[PET-OMat-S (machine-learned potential)] Sc3AgZn8 (space group P3m1): volume of the unit cell (Z = 1) = 200.4 Å³
[r²SCAN] A15 Mo3Ge: volume of the unit cell (Z = 2) = 120.2 Å³
[r²SCAN] NaBeP (space group No. 194): volume of the unit cell = 102.4 Å³, number of formula units Z = 2
[r²SCAN] ordered Hg0.2Cd0.8Te (space group No. 160): volume of the unit cell (hexagonal axes) = 1057 Å³, number of atoms in the cell = 30
[r²SCAN] Li2TaNbO4 (space group No. 187): volume of the unit cell (8 atoms) = 77.68 Å³
[GGA-PBEsol] LuAl3C3 (space group No. 194): volume of the unit cell = 168.3 Å³, number of atoms in the cell = 14
[r²SCAN] AcHg2 (space group No. 191): volume of the unit cell (3 atoms) = 87.51 Å³
[GGA-PBEsol] TaNb3Co2Si4 (space group No. 5) (remark: doubtful: it relaxed to a cell whose proportions differ from the given one's by over 8%): volume of the unit cell = 276.6 Å³, number of atoms in the cell = 20, volume per atom = 13.83 Å³